Q: What does r2SCAN meta-GGA give for CuAl3P2Te2 (#115)?
A: The unit cell volume is 189.8 Å³, the number of atoms in the cell is 8 and the volume per atom is 23.73 Å³.

Task: estimate the optB86b-vdW result for CuSn2As3 (Cc).
Answer: conventional cell volume 620.9 Å³, number of formula units Z 4 and volume per atom 25.87 Å³

Q: What does r2SCAN meta-GGA give for Y4CN (#74)?
A: The unit cell volume (24 atoms) is 525.3 Å³.

Task: estimate the rev-vdW-DF2 result for rocksalt cadmium(II) telluride (#225).
Answer: unit cell volume (8 atoms) 231.3 Å³

Q: What does r2SCAN+rVV10 give for NbMo4As4 (#87)?
A: The unit cell volume is 307.8 Å³ and the number of formula units Z is 2.

Task: estimate the r2SCAN+rVV10 result for Pb2SnGeTe4 (#6).
Answer: unit cell volume (8 atoms) 255.6 Å³ and volume per atom 31.95 Å³

Q: What does r2SCAN meta-GGA give for FeNbI4F2 (#12)?
A: The volume of the unit cell (16 atoms) is 478.2 Å³.

Task: estimate the HSE06 hybrid DFT result for Pt4Au (#12).
Answer: unit-cell volume (10 atoms) 155.8 Å³

Q: What does r2SCAN meta-GGA give for NiV2O6 (P-3)?
A: The unit cell volume (Z = 1) is 89.37 Å³ and the volume per atom is 9.930 Å³.

Q: What does r2SCAN+rVV10 give for K4BeAs2 (#166)?
A: The volume of the conventional unit cell (hexagonal axes, Z = 3) is 706.6 Å³.

Q: What does r2SCAN+rVV10 give for Li2NdZn4 (#139)?
A: The cell volume V is 239.3 Å³ and the number of atoms in the cell is 14.

Q: What does DFT (PBEsol) give for Y8Au (P-62m)?
A: The unit cell volume (9 atoms) is 261.3 Å³ and the volume per atom is 29.03 Å³.

Q: What does PET-OMat-S (machine-learned potential) give for SnSi3C2Ge2 (Cm)?
A: The unit cell volume is 271.4 Å³ and the number of atoms in the cell is 16.

Q: What does r2SCAN meta-GGA give for Fe3Sc3Ga2Se12 (#173)?
A: The unit cell volume is 998.0 Å³ and the number of formula units Z is 2.

Task: estimate the DFT (PBE) result for Sc2RuAlO6 (#87).
Answer: unit cell volume (Z = 2) 207.9 Å³

Q: What does r2SCAN meta-GGA give for LiPdCu (#65)?
A: The volume of the unit cell (Z = 4) is 153.0 Å³.

Task: estimate the HSE06 hybrid DFT result for NpBr3 (neptunium(III) bromide) (#176).
Answer: unit-cell volume (Z = 2) 243.9 Å³

Q: What does revPBE+D3 give for CaCuP2O7 (#14)?
A: The unit cell volume (44 atoms) is 519.2 Å³ and the volume per atom is 11.80 Å³.

Task: estimate the SCAN+rVV10 result for AlSeF (C2/m).
Answer: conventional cell volume (12 atoms) 227.5 Å³ and volume per atom 18.96 Å³

Task: estimate the r2SCAN meta-GGA result for YMoN2 (#166).
Answer: unit cell volume (hexagonal axes, Z = 3) 142.0 Å³

Q: What does r2SCAN+U give for Y2MoO6 (#13)?
A: The cell volume V is 446.0 Å³ and the number of atoms in the cell is 36.

Q: What does rev-vdW-DF2 give for Sn2S2TeSe (#26)?
A: The conventional cell volume (12 atoms) is 316.4 Å³.

Q: What does r2SCAN+rVV10 give for LiF (lithium fluoride) (#71)?
A: The volume of the conventional unit cell (Z = 66) is 1242 Å³.

Q: What does DFT-LDA give for Ga2Al5As2Sb5 (#160)?
A: The conventional cell volume (hexagonal axes, Z = 3) is 1121 Å³ and the volume per atom is 26.69 Å³.